## MoIr (space group P4/mmm)
PET-OMAD-S (machine-learned potential) results
volume of the unit cell (2 atoms): 29.07 Å³

## SrIrAl4Si2 (space group P4/mmm)
r²SCAN results
volume of the unit cell (8 atoms): 147.9 Å³
volume per atom: 18.49 Å³

## AgVS2 (space group P-6m2)
r²SCAN results
volume of the unit cell: 69.88 Å³
number of atoms in the cell: 4

## AuMgBa2 (space group P4/mmm, #123)
r²SCAN results
volume of the unit cell: 146.0 Å³
number of formula units Z: 1
volume per atom: 36.50 Å³

## Th2Fe17H3 (space group R-3m)
r²SCAN results
volume of the unit cell (hexagonal axes): 817.7 Å³
number of formula units Z: 3

## skippenite (Bi2Se2Te) (space group R-3m)
GFN1-xTB (tight binding) results
volume of the unit cell (hexagonal axes): 409.5 Å³
number of atoms in the cell: 15

## InCoBaO4 (space group P-1, #2)
r2SCAN+U results
volume of the unit cell: 753.2 Å³
number of formula units Z: 8

## AlGaPSb (space group P3m1, #156)
GGA-PBE results
volume of the unit cell: 100.6 Å³
number of formula units Z: 1
volume per atom: 25.15 Å³

## MgCa2N2 (space group I4/mmm, #139)
r²SCAN results
volume of the unit cell: 169.3 Å³
number of atoms in the cell: 10

## GaPdLi2 (space group F-43m, #216)
PET-OMAD-S (machine-learned potential) results
volume of the unit cell: 217.3 Å³
number of formula units Z: 4

## KWSbO6 (space group Ima2)
r2SCAN+rVV10 results
volume of the unit cell (36 atoms): 542.9 Å³

## GaCu2Pt2Ni (space group P2/m, #10)
GGA-PBEsol results
volume of the unit cell: 76.81 Å³
number of formula units Z: 1
volume per atom: 12.80 Å³

## InCa2PN4 (space group Pmn2_1, #31)
DFT-LDA results
volume of the unit cell: 219.7 Å³
number of formula units Z: 2

## Tc2Sr3O7 (space group I4/mmm, #139)
r2SCAN+rVV10 results
volume of the unit cell (24 atoms): 317.0 Å³
volume per atom: 13.21 Å³

## C15b Laves phase SnCu4Mg
MACE-MPA-0 (machine-learned potential) results
volume of the unit cell: 357.7 Å³
number of atoms in the cell: 24

## Cr9Te (space group P4/mmm)
r2SCAN+rVV10 results
volume of the unit cell: 148.6 Å³
number of atoms in the cell: 10
volume per atom: 14.86 Å³

## VZrBr6 (space group P-31m, #162)
HSE06+D3(BJ) results
volume of the unit cell: 230.5 Å³
number of atoms in the cell: 8

## PbAuZr (space group P-6m2, #187)
r²SCAN results
volume of the unit cell: 131.4 Å³
number of formula units Z: 2

## Cu4La3Si4 (space group I-43m, #217)
GGA-PBEsol results
volume of the unit cell (Z = 2): 414.4 Å³

## triuranium silicide (space group I4/mcm, #140)
rVV10 results
volume of the unit cell (16 atoms): 325.0 Å³

## RhMo (space group P2/m, #10)
HSE results
volume of the unit cell: 85.31 Å³
number of formula units Z: 3

## FeCsTe2 (space group C2/m, #12)
r2SCAN+rVV10 results
volume of the unit cell: 581.6 Å³
number of atoms in the cell: 16

## HfCdMg3O6 (space group R3m, #160)
MACE-MPA-0 (machine-learned potential) results
volume of the unit cell (hexagonal axes): 441.7 Å³
number of atoms in the cell: 33

## Cu2Sr (space group Fd-3m, #227)
PET-MAD-S 1.6 (machine-learned potential) results
volume of the unit cell (Z = 8): 457.7 Å³